Formula  Symmetry  Functional  Remark  Result
Rb2Cu3CoF12  C2/m  r2SCAN+U  -  unit-cell volume (Z = 2) 526.7 Å³
MgCdBe2Te4  P3m1  r²SCAN  -  unit cell volume 226.6 Å³; number of atoms in the cell 8
MnP-type zirconium monotelluride  -  PET-OMat-S (machine-learned potential)  -  volume of the unit cell 197.2 Å³; number of formula units Z 4
CsFeO2  Fd-3m  r2SCAN+U+rVV10  -  cell volume (32 atoms) 614.7 Å³; volume per atom 19.21 Å³
MgZnCdO3  P1  SOGGA  -  unit cell volume 157.1 Å³; number of atoms in the cell 12; volume per atom 13.09 Å³
AgNa2VSe4  I-42m  r²SCAN  -  cell volume 400.1 Å³; number of formula units Z 2
Tb2Mg  I4/mmm  r²SCAN  -  unit cell volume 175.9 Å³; number of atoms in the cell 6
MoPd2  Immm  HSE  -  volume of the unit cell (6 atoms) 87.73 Å³
Ta2Ni3  P4/nmm  r2SCAN+rVV10  -  volume of the unit cell (10 atoms) 133.2 Å³; volume per atom 13.32 Å³
rock-salt yttrium(III) nitride  Fm-3m  r²SCAN  -  volume of the conventional unit cell 117.4 Å³; number of formula units Z 4; volume per atom 14.67 Å³
SnGe2SiO8  Pm  GGA-PBEsol  -  volume of the unit cell (12 atoms) 116.2 Å³
Fe6Sc2N  P4/mmm  r²SCAN  doubtful  volume of the conventional unit cell 112.7 Å³; number of formula units Z 1; volume per atom 12.53 Å³
Cr2NbO6  P42/mnm  r2SCAN+U  -  unit cell volume 186.8 Å³; number of atoms in the cell 18
RbNaS2O7  P-1  r²SCAN  -  cell volume 324.7 Å³; number of atoms in the cell 22; volume per atom 14.76 Å³
W2Ru4IrPt  Amm2  HSE  -  cell volume 224.4 Å³; number of formula units Z 2
BeHg2ZnTe4  Pmm2  r2SCAN+rVV10+SOC  -  cell volume 235.7 Å³; number of atoms in the cell 8
CaCdO2  P4/mmm  GGA-PBEsol  -  cell volume (4 atoms) 53.12 Å³; volume per atom 13.28 Å³
CsNi10Ge6  P4/mmm  r²SCAN  -  conventional cell volume 307.5 Å³; number of atoms in the cell 17
La2MgPt3Al4  P-4m2  r²SCAN  -  cell volume V (10 atoms) 202.5 Å³; volume per atom 20.25 Å³
LiCrGeO4  P-4m2  r2SCAN+U  -  conventional cell volume (28 atoms) 276.9 Å³
Ca2TiSnO6  Pmm2  SevenNet-l3i5 (machine-learned potential)  -  unit cell volume 130.2 Å³; number of atoms in the cell 10; volume per atom 13.02 Å³
ScBiAl2O6  R32  r²SCAN  -  unit cell volume (hexagonal axes) 304.2 Å³; number of formula units Z 3; volume per atom 10.14 Å³
Y3CuSiS7  P63  HSE06+D3  -  cell volume V (24 atoms) 456.7 Å³
YCu2Ga3  P6/mmm  r²SCAN  -  conventional cell volume (Z = 1) 96.85 Å³